Computed values

HSEsol gives millerite (NiS) a Ni spin magnetic moment m_s of 1.11 μB. In experiments on NiS (hexagonal, P63/mmc), the ordered moment is 1.7 μB (for Ni, neutron diffraction).